## BiDySbAsSe6 (space group P2_1/m, No. 11)
Meep, on r2SCAN with the gap of HSE06 results
wire-grid transmittance at 365 nm: 58 %